{"compound": "orthorhombic SrSn₄SeS₄", "space_group": "Imm2", "method": "r2SCAN meta-GGA", "volume of the conventional unit cell [Å³]": 517.3, "number of formula units Z": 2}